DFT results

r²SCAN+rVV10 run on Na2CaGeCl6 (R3) finished: formation energy = -1.95 eV per atom
DFT-PBEsol run on Sn₈CSi (I-4, No. 82) finished: formation energy = 0.25 eV per atom
DFT (r2SCAN) run on Ba2PtAg3 (Fmmm) finished: formation energy = -0.42 eV per atom
vdW-DF2 run on rock-salt gadolinium arsenide finished: formation energy = -1.53 eV per atom [lab value: formation enthalpy = -74.4 kcal/mol (NaCl structure)]
r²SCAN+rVV10 run on lanthanum sulfide chloride (LaSCl) (P4/nmm, No. 129) finished: formation energy = -2.66 eV per atom
DFT (r2SCAN) run on Ir₂Co₃ (I4/mmm, No. 139) (remark: doubtful: it includes the strain energy of another functional's geometry) finished: formation energy = 0.09 eV per atom
DFT (LDA) run on V₂CoPd (P4/mmm, No. 123) (remark: doubtful: it includes the strain energy of another functional's geometry) finished: formation energy = -0.21 eV per atom
MS1 run on Y₃PSbAs (Pmmn, No. 59), superlattice, 2/2 stacking (remark: doubtful: it includes the strain energy of another functional's geometry) finished: formation energy = -1.52 eV per atom
rev-vdW-DF2 run on LaYTe₂F₂ (P2/m, No. 10) (remark: doubtful: it includes the strain energy of another functional's geometry) finished: formation energy = -2.65 eV per atom
DFT-PBEsol run on Ca2Co3Pt (R-3m) finished: formation energy = -0.18 eV per atom
DFT (r2SCAN) run on Ti2Ni2IrCuAl2 (P-4m2) finished: formation energy = -0.66 eV per atom
hybrid DFT (HSE06) run on Cd₄STeSe₂ (Pc, No. 7) finished: formation energy = -0.72 eV per atom
DFT (r2SCAN) run on Sc₃OS (Cmcm, No. 63) finished: formation energy = -2.06 eV per atom
r²SCAN+rVV10 run on Pt₄CuSb₃ (R-3m, No. 166), spin polarisation off finished: formation energy = -0.34 eV per atom
hybrid DFT (HSE06) run on BaZn2Bi2 (I4/mmm) (remark: doubtful: it includes the strain energy of another functional's geometry) finished: formation energy = -0.46 eV per atom
DFT (r2SCAN) run on LaSc₂Ge₃ (P-1, No. 2) finished: formation energy = -0.85 eV per atom
optB88-vdW run on WTiGe2 (P-6m2) finished: formation energy = -0.04 eV per atom
r²SCAN+rVV10 run on orthorhombic cobalt diselenide finished: formation energy = -0.36 eV per atom [lab value: CoSe2 (Pa-3): formation enthalpy = -105.5 kJ/mol (298.15 K, selected mean of calorimetric and electrochemical cell values)]
hybrid DFT (HSE06) run on MnCN2 (P63/mmc) (remark: not the ground state) finished: formation energy = -0.28 eV per atom
r²SCAN+U run on MgCrF₆ (P312, No. 149) finished: formation energy = -3.09 eV per atom
DFT (r2SCAN) run on NaLiSn₂S₄ (Fmm2, No. 42) finished: formation energy = -0.81 eV per atom
rev-vdW-DF2 run on Rb₂Cu₂TiS₄ (P4₂/mcm, No. 132) finished: formation energy = -1.14 eV per atom
optB86b-vdW run on Ag₂HgSnSTe₃ (Cm, No. 8) finished: formation energy = -0.11 eV per atom
r²SCAN+rVV10 run on Na3Y2BiSe6 (C2/m) finished: formation energy = -1.61 eV per atom